Within Ziman's formula (on r2SCAN's electron-phonon coupling, with PBEsol's spin-orbit correction), ordered Hf0.5Ti0.5C (No. 166) is found to have a (1/ρ)(dρ/dT) of the phonon-limited resistivity at room temperature in r2SCAN with any SOC correction of 0.518 % per K.
Within Ziman's formula (on r2SCAN's electron-phonon coupling, with PBEsol's spin-orbit correction), Li2IrGa (No. 216) is found to have a (1/ρ)(dρ/dT) of the phonon-limited resistivity at room temperature in r2SCAN with any SOC correction of 0.376 % per K.
HfTaB2N (No. 160) (spin-orbit: if heavy) was studied in Ziman's formula (on r2SCAN's electron-phonon coupling, with PBEsol's spin-orbit correction), where its (1/ρ)(dρ/dT) of the phonon-limited resistivity at room temperature in r2SCAN with any SOC correction equals 0.424 % per K.
Within Ziman's formula (on r2SCAN's electron-phonon coupling, with PBEsol's spin-orbit correction), TiWB2 (No. 38) is found to have a (1/ρ)(dρ/dT) of the phonon-limited resistivity at room temperature in r2SCAN with any SOC correction of 0.460 % per K.